Computed values

La$_{2}$BiTe in R-3m, #166; r²SCAN+rVV10; volume 35.1 Å³/atom
KNdPdO$_{3}$ in C2/m, #12; DFT-r2SCAN (remark: 4f levels left out); energy above hull 0.0 meV/atom; density 5.99 g/cm³